Y8GeSe4S3 in R-3m was studied in DFT (r2SCAN), where its barycentre of the filled part of the Se 4p band referenced to the Fermi energy equals -4.94 eV, its number of electrons in occupied 3p states per S atom equals 4.6 and its barycentre of the filled part of the S 3p band referenced to the Fermi energy equals -5.60 eV.
Within r2SCAN+rVV10, BaIn6Bi4 intermetallic in P-6m2, hexagonal is found to have a barycentre of the filled part of the Bi 6s band referenced to the Fermi energy of -10.67 eV, a number of electrons in occupied 6p states per Bi atom of 3.4 and a barycentre of the filled part of the Bi 6p band referenced to the Fermi energy of -2.64 eV.
Cs2SrInSb2 in Ibam was studied in r2SCAN+rVV10, where its barycentre of the filled part of the Sb 5s band referenced to the Fermi energy equals -9.17 eV, its number of electrons in occupied 5p states per Sb atom equals 4.3 and its barycentre of the filled part of the Sb 5p band referenced to the Fermi energy equals -2.18 eV.
AgSn2GeTe4 in P2/m was studied in r2SCAN+rVV10, where its barycentre of the filled part of the Ge 4s band referenced to the Fermi energy equals -7.53 eV, its number of electrons in occupied 4p states per Ge atom equals 2.2, its number of electrons in occupied 5s states per Te atom equals 1.8, its barycentre of the filled part of the Te 5s band referenced to the Fermi energy equals -11.44 eV, its number of electrons in occupied 5p states per Te atom equals 4.3 and its barycentre of the filled part of the Te 5p band referenced to the Fermi energy equals -3.00 eV.